* ScIn3Se4Te2 (space group Cm): MACE-MPA-0+D3(BJ) (machine-learned potential) wavenumber of the lowest-lying optical phonon at the Brillouin zone centre (negative if imaginary) 28.15 1/cm
* P-4m2 HgCdTe2(100) [zincblende (110)] on P-31m CdAs2O6(10-10): r2SCAN+rVV10 W$_{sep}$ 0.47 J m⁻², shortest interatomic distance across the interface 2.04 Å, dipole-induced potential shift at the interface -1.77 eV
* BaLaF$_6$ (space group P$\bar{1}$, #2): hybrid DFT (HSE06) largest unsigned sphere-projected magnetic moment among fluorine sites 0.61 μB
* TaO$_2$ (100) (P4$_2$/mnm)/ZrS$_2$ (0001) (P$\bar{3}$m1) contact: r2SCAN+rVV10 with HSE06 band edges (remark: this method failed a lab check: a barrier's change between two metals on one substrate) n-type Schottky barrier height 0.24 eV, p-type Schottky barrier height 1.43 eV
* CdAuP (space group P6$_3$/mmc, #194), lattice parameters set to CaAuP values: DFT (r2SCAN) DOS near E$_F$ (about ±0.2 eV) 0.306 states/eV per atom
* In$_3$GaN$_2$As$_2$ (space group Cmm2, #35): DFT (r2SCAN) wavenumber of the lowest-lying optical phonon at the Brillouin zone centre (negative if imaginary) 70.46 1/cm
* VSn$_3$S$_2$Se$_6$ (space group P3m1, #156): r2SCAN+rVV10 E$_f$ -0.5 eV per atom
* Rh2TaSn (space group I4/mmm): DFT (r2SCAN) (remark: the magnetic order is undecided) net magnetization 0.1 μB/atom
* melt-quenched amorphous Mg-Si-O-N (cation ratio Mg:Si = 59:41, N/(N+O) = 0.12): DFT (r2SCAN) (remark: a learned potential made the glass) formation energy -2.661 eV per atom
* Nb$_6$WMn (space group I4/mmm, #139): DFT (r2SCAN) net magnetization 0.0 μB/atom
* ThPdAl (space group P$\bar{6}$2m, #189): DFT (r2SCAN) bare Drude plasma energy 2.96 eV, smallest principal value of unscreened ħω_p 2.42 eV, lowest-energy plasmon 14.52 eV, LSPR quality factor −ε′/ε″ (λ = 633 nm) 0.08, solar-weighted absorptance of an optically thick sample 40 %, VLT (10 nm film) 21 %
* Hf$_2$ZrNi$_2$ (space group P4/mbm, #127): DFT (r2SCAN) bulk resistivity times mean free path along the axis where the product is largest 23.5 ×10⁻¹⁶ Ω m²
* Li$_2$BaThBr$_8$ (space group P2/m, #10): r2SCAN+rVV10 conduction-band density-of-states effective mass 11 m₀, effective density of states in the conduction band at 300 K 9.5e+20 cm^-3, splitting between the lowest and second-lowest conduction bands 0.00 eV, effective mass of holes 3.5 m₀, effective hole mass for density of states calculations 5.9 m₀, effective DOS N$_v$ (T = 300 K) 3.6e+20 cm^-3
* (112)-oriented LaRh$_2$Ga$_2$ surface (space group P4/nmm, #129), RhGa termination above La$_2$Rh$_2$Ga$_2$: DFT (r2SCAN) E$_{surf}$ 1.3 J m⁻²
* Nb (110) (Im$\bar{3}$m)/CdF$_2$ (110) (Fm$\bar{3}$m), coincidence cell 2: r2SCAN+rVV10 shortest interatomic distance across the interface 2.13 Å, dipole-induced potential shift at the interface 0.933 eV
* CaSbO$_3$ (space group R$\bar{3}$, #148), shear strain of +4.5% between the [11$\bar{2}$0] and [0001] directions: LAK strong-absorption onset (α = 10 μm⁻¹) 2.801 eV, 589 nm reflectivity 17.06 %, refractive index n (λ = 589 nm) 2.407, imaginary part of the refractive index at 589 nm 0.000, refractive index n (λ = 193 nm) 2.015, imaginary part of the refractive index at 193 nm 1.032
* Tl2NdPmSe4 (space group P2/m): r2SCAN+rVV10 (remark: 4f levels left out) distance to the convex hull 0.0 meV per atom, volumetric mass density 6.98 g/cc, formation energy with SOC -1.555 eV per atom
* Sc$_2$Mg$_3$Ga$_3$ (space group Pm, #6): DFT (r2SCAN) real permittivity ε′ at 633 nm -0.87, dielectric loss factor ε″ at 633 nm wavelength 24
* NaBr$_7$ (space group P$\bar{1}$, #2): r2SCAN+rVV10 hole effective mass at 15° from the c axis 1.3 m₀, hole mass m$_h$ at 23° off the b-axis 1.5 m₀, effective hole mass along a direction tilted 5° from the normal to the b–c plane 5.5 m₀
* BaAl2Te4 (space group I422): r2SCAN+rVV10 11 component of the elastic stiffness tensor in Voigt notation 40.1 GPa, 12 component of the elastic stiffness tensor in Voigt notation 17.5 GPa, 13 component of the elastic stiffness tensor in Voigt notation 16.7 GPa, 33 component of the elastic stiffness tensor in Voigt notation 66.8 GPa, 44 component of the elastic stiffness tensor in Voigt notation 20.1 GPa, 66 component of the elastic stiffness tensor in Voigt notation 15.1 GPa
* HoB$_{12}$ (holmium dodecaboride) (space group Fm$\bar{3}$m, #225): PBEsol+U DOS near E$_F$ (about ±0.4 eV) 0.076 states/eV per atom, spin polarization P close to the Fermi level -2.43 %, maximum site-projected spin moment 4.007 μB
* Pd$_8$Ga$_2$Te (space group P4/mmm, #123): DFT (r2SCAN) E$_f$ -0.4 eV per atom
* Na$_5$SbS$_4$Br$_2$ (space group Amm2, #38): r2SCAN+rVV10 closest Sb–S contact distance 2.34 Å, closest Na–S contact distance 2.71 Å, closest Na–Br contact distance 2.76 Å
* LaRuPF (space group P4/nmm): DFT (r2SCAN) E$_f$ -2.3 eV per atom
* BaNb$_2$O$_4$ (space group Pbcn, #60): DFT (r2SCAN) average volume per atom 14 A^3/atom
* ordered Hf$_{0.5}$Zr$_{0.5}$O$_2$ (space group Cmmm, #65), hydrogen at an interstitial site: r2SCAN with HSE06 band edges (remark: further charges may be stable) (+/-) charge transition level above the VBM 3.96 eV, (+/-) charge transition level below the CBM 1.33 eV
* LuNiSb (110) (F$\bar{4}$3m) covered by BaSe (100) (Fm$\bar{3}$m): r2SCAN+rVV10 with HSE06 band edges valence band offset E$_v$(film) − E$_v$(substrate) -2.56 eV, conduction band offset E$_c$(film) − E$_c$(substrate) -0.24 eV
* LiO$_2$ (lithium superoxide) (space group P2$_1$/c, #14): hybrid DFT (HSE06) largest unsigned sphere-projected magnetic moment among oxygen sites 0.34 μB
* YRh$_4$Sn$_6$ (space group I$\bar{4}$2m, #121): DFT (r2SCAN) 11 component of the elastic stiffness tensor in Voigt notation 206 GPa, 12 component of the elastic stiffness tensor in Voigt notation 70.4 GPa, 13 component of the elastic stiffness tensor in Voigt notation 78.3 GPa, 33 component of the elastic stiffness tensor in Voigt notation 222 GPa, 44 component of the elastic stiffness tensor in Voigt notation 53.3 GPa, 66 component of the elastic stiffness tensor in Voigt notation 37.1 GPa
* monoclinic HfO2 (space group P21/c), interstitial Ar: r2SCAN with HSE06 band edges (2+/0) charge transition level above the VBM 1.49 eV, (2+/0) charge transition level below the CBM 4.20 eV, (0/-) charge transition level above the VBM 5.28 eV, (0/-) charge transition level below the CBM 0.41 eV
* Sm$_3$Cu$_3$Sb$_4$ (space group I$\bar{4}$3d, #220): DFT (r2SCAN) Pugh's ductility index (B/G) 1.48, longitudinal wave speed c$_L$ 4.30 km/s, transverse speed of sound 2.56 km/s, mean acoustic wave velocity 2.84 km/s, T$_{Debye}$ 299 K, κ$_{min}$ 0.66 W/m-K
* Rh$_4$IrPd (space group P4/mmm, #123): DFT (r2SCAN) E$_f$ 0.0 eV per atom